AlInN₂(010) [wurtzite (10-10)] with a SnS₂(0001) overlayer | r2SCAN+rVV10 | work of separation 0.55 J/m^2 | minimum atom–atom distance between film and substrate 3.00 Å | dipole potential step across the interface 0.31 eV
I4/mmm Ba3In2O6(001) on F-43m GaAs(110), fit 2 | r2SCAN+rVV10 | work of separation 0.467 J/m^2 | minimum atom–atom distance between film and substrate 1.93 Å | dipole potential step across the interface -1.81 eV
Fm-3m TiC(100) on Pa-3 RuTe2(100) | r2SCAN+rVV10 (remark: this method failed a lab check: work of separation) | work of separation 0.66 J/m^2
I41/a NbO2(101) on Fm-3m NaH(100) | r2SCAN+rVV10 | work of separation 0.80 J/m^2 | minimum atom–atom distance between film and substrate 1.90 Å | dipole potential step across the interface 2.79 eV
ferroelectric orthorhombic HfO₂(100) with a SiO₂(001) (P4₁2₁2) overlayer | r2SCAN+rVV10 | work of separation 3.21 J/m^2 | minimum atom–atom distance between film and substrate 1.64 Å | dipole potential step across the interface 1.33 eV
TiSb₂(110) with a PaAs(100) overlayer | r2SCAN+rVV10 | work of separation 1.42 J/m^2 | minimum atom–atom distance between film and substrate 2.85 Å | contact potential across the interface -1.48 eV
FeRh(110) with a SrSn₂As₂(0001) overlayer, fit 2 | r2SCAN+rVV10 | work of separation 1.63 J/m^2 | minimum atom–atom distance between film and substrate 2.57 Å | contact potential across the interface -1.09 eV
CuMnAs(001) with a NbTe₂(201̄) overlayer | r2SCAN+rVV10 | work of separation 1.56 J/m^2 | minimum atom–atom distance between film and substrate 2.61 Å | contact potential across the interface 0.444 eV
InGaZnO₄(112̄0) with a Cs₂O(101̄4) overlayer | r2SCAN+rVV10 | work of separation 1.31 J/m^2 | minimum atom–atom distance between film and substrate 1.88 Å | dipole potential step across the interface -3.44 eV
CaMg₂As₂(0001) with a GaSb(111)A overlayer | r2SCAN+rVV10 | work of separation 1.01 J/m^2 | minimum atom–atom distance between film and substrate 2.57 Å | dipole potential step across the interface 0.989 eV
AuSn₄(010) with a Ti₂InN(101̄1) overlayer | r2SCAN+rVV10 | work of separation 1.60 J/m^2 | minimum atom–atom distance between film and substrate 2.69 Å | contact potential across the interface -0.47 eV
Sn₂S₃(001) with an Al(111) overlayer | r2SCAN+rVV10 (remark: this method failed a lab check: work of separation) | work of separation 1.04 J/m^2
hexagonal CdSe(101̄0) with a Bi₄Se₃(0001) overlayer | r2SCAN+rVV10 (remark: this method failed a lab check: work of separation) | work of separation 0.436 J/m^2
Pna21 MgGeN2(100) on P-3m1 MgAl2C2(10-11) | r2SCAN+rVV10 | work of separation 1.79 J/m^2 | minimum atom–atom distance between film and substrate 1.90 Å | dipole potential step across the interface 1.15 eV
W(110)–anti-anatase-type Mo₂N(101) interface | r2SCAN+rVV10 | work of separation 4.76 J/m^2 | work of adhesion W_ad (at most 2γ_metal) 4.76 J/m^2 | contact angle (CA) 77 ° | metal–substrate distance 1.39 Å
Fm-3m LiF(100) on I41/a BaMoO4(001) | r2SCAN+rVV10 | work of separation 0.456 J/m^2 | minimum atom–atom distance between film and substrate 2.16 Å | dipole potential step across the interface -0.158 eV
MgPd(110) with a MnIr(112) overlayer | r2SCAN+rVV10 | work of separation 3.02 J/m^2 | minimum atom–atom distance between film and substrate 2.54 Å | contact potential across the interface 0.11 eV
ZnF₂(100) with a Ga(100) overlayer | r2SCAN+rVV10 (remark: this method failed a lab check: work of separation) | work of separation 0.27 J/m^2
cubic PbTiO₃(100) with a Sb₂S₃(101) overlayer, fit 2 | r2SCAN+rVV10 | work of separation 0.608 J/m^2 | minimum atom–atom distance between film and substrate 2.15 Å | dipole potential step across the interface 1.21 eV
P63/mmc AuSn(0001) on R-3m PtCoO2(0001) | r2SCAN+rVV10 | work of separation 3.80 J/m^2 | minimum atom–atom distance between film and substrate 2.54 Å | contact potential across the interface -0.91 eV
Zr₃AlN(010) with a LuMg(110) overlayer | r2SCAN+rVV10 | work of separation 2.95 J/m^2 | minimum atom–atom distance between film and substrate 2.74 Å | contact potential across the interface -0.26 eV
Ta₅Ge₃(110) with a Na(110) overlayer, fit 3 | r2SCAN+rVV10 | work of separation 1.44 J/m^2 | minimum atom–atom distance between film and substrate 2.86 Å | contact potential across the interface -1.84 eV
YPt₂(110) with a Li(110) overlayer, fit 3 | r2SCAN+rVV10 | work of separation 2.32 J/m^2 | minimum atom–atom distance between film and substrate 2.47 Å | contact potential across the interface -1.22 eV
SrAgP(101̄2) with a CaMg₂N₂(101̄1) overlayer | r2SCAN+rVV10 | work of separation 0.88 J/m^2 | minimum atom–atom distance between film and substrate 2.33 Å | dipole potential step across the interface -0.71 eV
Co(0001)–SiO₂(0001) (quartz type) interface | r2SCAN+rVV10 (remark: this method failed a lab check: a work of adhesion's change between two substrates) | work of separation 0.32 J/m^2 | work of adhesion W_ad (at most 2γ_metal) 0.32 J/m^2 | contact angle (CA) 151 °; vs experiment: Co on SiO2: work of adhesion = 0.901 J/m² (1803 K, liquid metal, in Ar, sessile drop)
P-3m1 ZrTe2(0001) on Pbcm TlF(001) | r2SCAN+rVV10 (remark: this method failed a lab check: work of separation) | work of separation 0.273 J/m^2
TiAl(101)–orthorhombic perovskite-type CaTiO₃(100) interface | r2SCAN+rVV10 (remark: this method failed a lab check: a work of adhesion's change between two substrates) | work of separation 1.89 J/m^2 | work of adhesion W_ad (at most 2γ_metal) 1.89 J/m^2 | contact angle (CA) 94.5 °
Cu₂CdSnS₄(001) with a KNiF₃(100) overlayer | r2SCAN+rVV10 | work of separation 0.70 J/m^2 | minimum atom–atom distance between film and substrate 2.20 Å | dipole potential step across the interface 0.66 eV
OsAl₂(001) with a HfO₂(010) (Pbca) overlayer | r2SCAN+rVV10 | work of separation 2.63 J/m^2 | minimum atom–atom distance between film and substrate 1.76 Å | dipole potential step across the interface 0.48 eV
Ti₈C₅(011̄2) with an Au(100) overlayer | r2SCAN+rVV10 | work of separation 2.74 J/m^2 | minimum atom–atom distance between film and substrate 2.41 Å | contact potential across the interface 1.44 eV
TaRuSb(110) with a Ba₂TiO₄(101̄) overlayer | r2SCAN+rVV10 | work of separation 1.71 J/m^2 | minimum atom–atom distance between film and substrate 1.92 Å | dipole potential step across the interface -2.43 eV
TiN(001) on Ta2O5(111) (B-type pentoxide structure) | r2SCAN+rVV10 (remark: this method failed a lab check: a work of adhesion's change between two substrates) | work of separation 1.34 J/m^2 | work of adhesion W_ad (at most 2γ_metal) 1.34 J/m^2 | contact angle (CA) 104 °